DFT results

At the vdW-DF-cx level, NiPdPtCo [Pmmm] shows a unit-cell volume (Z = 1) of 51.60 Å³.
According to r2SCAN+rVV10, ScY₂LaSe₆ [R3] has a unit-cell volume (hexagonal axes) of 854.1 Å³, a number of atoms in the cell of 30 and a volume per atom of 28.47 Å³.
According to r2SCAN+D4, ZnAuCsTeSe [C2/m] has a unit-cell volume of 634.3 Å³ and a number of formula units Z of 4.
At the DFT-r2SCAN level, GaHf₂C [R3m] shows a conventional cell volume (hexagonal axes) of 195.1 Å³ and a number of formula units Z of 3.
At the DFT-HSE06 level, MgLi₂Br₄ [Cmmm] shows a cell volume V (Z = 2) of 333.4 Å³.
At the r2SCANh level, Ag2SiS3 [P21/c] shows a unit cell volume (Z = 4) of 517.2 Å³ and a volume per atom of 21.55 Å³.
At the DFT-r2SCAN level, Ni₃V [P6₃/mmc] shows a unit cell volume of 175.2 Å³ and a number of formula units Z of 4.
According to DFT-r2SCAN, Y3AuZn2AlGa2 [Amm2] has a unit cell volume (Z = 2) of 361.3 Å³.
According to DFT-HSE06, TiO₂ [P-31m] has a unit-cell volume (Z = 3) of 90.63 Å³.
According to DFT-PBEsol, Hf₂GeO₆ [P-3m1] has a conventional cell volume of 90.80 Å³, a number of atoms in the cell of 9 and a volume per atom of 10.09 Å³.
At the DFT-PBE level, Mo₃Ta [Fm-3m] shows a unit cell volume of 260.7 Å³ and a number of formula units Z of 4.
At the r2SCAN+rVV10 level, Th₃Bi₂O₇Te₂ [P-3m1] shows a conventional cell volume of 529.8 Å³ and a number of atoms in the cell of 28.
At the DFT-r2SCAN level, Zr₂Se₂S [C2/m] shows a cell volume V (20 atoms) of 445.0 Å³.
According to DFT-PBE, Ti₂SnSr₃O₉ [P4/mmm] has a volume of the conventional unit cell (Z = 1) of 191.4 Å³.
At the DFT-PBEsol level, Ga₂AsSb [P3m1] shows a volume of the conventional unit cell of 102.5 Å³, a number of formula units Z of 1 and a volume per atom of 25.62 Å³.
According to DFT-r2SCAN, Ta₅BiN₄ [P-6m2] has a unit cell volume (Z = 1) of 133.6 Å³.